Computed values

Crystal	Space group	System	Theory	Isomer shift against Ru metal (Ru) [mm/s]	Quadrupole coupling (Ru) [mm/s]	Field gradient Vzz (Ru) [×10²¹ V/m²]	Field gradient's asymmetry (Ru)
BaTaRuAs2	I-4m2	Mössbauer hyperfine parameters of 99Ru	DFT (r2SCAN)	-0.49	0.74	9.52	0.00
YRu2SiP	I4mm	99Ru Mössbauer spectrum	DFT (r2SCAN)	-0.35	0.20	2.58	0.53
Nb4VRu	P4/mmm	Mössbauer hyperfine parameters of 99Ru	DFT (r2SCAN)	0.00	-0.41	-5.26	0.00
TaNiRuRh	Pmmm	Mössbauer hyperfine parameters of 99Ru	DFT (r2SCAN)	-0.03	-0.37	-4.76	0.96